{"compound": "trigonal KTlCdBr₆", "space_group": "P312", "method": "r2SCAN+rVV10", "energy above hull [meV/atom]": 25, "cohesive energy [eV/atom]": 2.54, "density [g/cm³]": 4.56, "formation energy with spin-orbit coupling [eV/atom]": -1.029}
{"compound": "NiO (100) (Fm-3m)/MgAl₂O₄ (100) (Fd-3m) junction", "method": "r2SCAN+rVV10 with HSE06 band edges", "valence offset (film less substrate) [eV]": 2.49, "conduction offset (film less substrate) [eV]": -0.153}
{"compound": "tetragonal Sr₂RhPt₃Ga₄", "space_group": "P-4m2", "method": "DFT-r2SCAN", "colour CIELAB (L*)": 83, "colour CIELAB (a*)": -3, "colour CIELAB (b*)": 8, "colour CIELAB (C*)": 8}
{"compound": "monoclinic Ag₂HgSiSTe₃", "space_group": "Cm", "method": "TM", "energy of formation [eV per atom]": -0.09}
{"compound": "monoclinic CsLiTlBr₃", "space_group": "P2₁/m", "method": "r2SCAN+rVV10", "mean electron mass [electron masses]": 0.91}
{"compound": "monoclinic SrMgCdInSn", "space_group": "C2", "method": "PET-OMAD-S (machine-learned potential)", "volume [Å³ per atom]": 26.8}
{"compound": "monoclinic Fe₅CoGe₆", "space_group": "P2/m", "system": "neutral V_Fe center (site 2 of 4), supercell size: 24 atoms", "method": "DFT-PBEsol", "density of states within about 0.4 eV of the Fermi level [states/eV per atom]": 0.786, "spin polarisation near the Fermi level [%]": -41.50, "net spin moment of the cell [μB]": 10.82, "largest spin moment on one atom [μB]": 1.658}
{"compound": "Rb2YInCl6", "space_group": "P21/c", "method": "r2SCAN+SOC", "valence spin splitting [meV]": 0.00, "valence spin splitting coefficient α [eV Å]": 0.00, "conduction spin splitting [meV]": 0.00, "conduction spin splitting coefficient α [eV Å]": 0.00}
{"compound": "palmierite-type Ba₃V₂O₈", "system": "electron carriers", "method": "HSE06+SOC", "Seebeck coefficient at 300 K (doping 1e+18 per cm³) [μV/K]": -676, "Seebeck coefficient at 300 K (doping 1e+19 per cm³) [μV/K]": -478, "Seebeck coefficient at 300 K (doping 1e+20 per cm³) [μV/K]": -283, "Seebeck coefficient at 300 K (doping 1e+21 per cm³) [μV/K]": -108}
{"compound": "tetragonal MgHgTe₂", "space_group": "I-42d", "system": "Mn_Mg center, in the growth limit that most favours this defect", "method": "r2SCAN+rVV10 with HSE06 band edges", "formation energy with Fermi level at valence band top (charge -1) [eV]": 2.08}
{"compound": "rhombohedral Ba₃V₂Se₈", "space_group": "R-3m", "method": "r2SCAN+SOC", "remark": "The undoped crystal's own electrons and holes change the coefficient by 10 μV/K or more up to 10¹⁸ per cm³ at 900 K, and the second set's often at heavier doping and lower temperature too. Those values hang on the gap, and on giving electrons and holes the same relaxation time. r2SCAN usually makes a gap too narrow. HSE06 gives these bands a gap of 1.50 eV", "undoped Seebeck coefficient with scattering by density of states (600 K) [μV/K]": 812, "undoped Seebeck coefficient with scattering by density of states (900 K) [μV/K]": 538}
{"compound": "cubic Na₃AsS₄", "space_group": "I-43m", "method": "DFT-r2SCAN", "mean electron mass [electron masses]": 0.64}
{"compound": "tetragonal CeYZn₂As₂O₂", "space_group": "P4mm", "method": "DFT-r2SCAN", "electrons per atom (filled shells, O 2p)": 4.8}
{"compound": "orthorhombic Mg₅CrRh₆", "space_group": "Immm", "method": "DFT-r2SCAN", "field gradient Vzz (Cr) [×10²¹ V/m²]": -0.17, "field gradient's asymmetry (Cr)": 0.36, "quadrupole coupling size (Cr) [MHz]": 0.606, "highest NQR line (Cr) [MHz]": 0.310}
{"compound": "cubic perovskite BaZrO₃(110) slab", "system": "top layer half a layer of O, then BaZrO", "method": "DFT-r2SCAN", "surface energy [J/m²]": 1.35}
{"compound": "rhombohedral LuGaO₃", "space_group": "R32", "method": "DFT-r2SCAN", "energy of formation [eV per atom]": -2.85}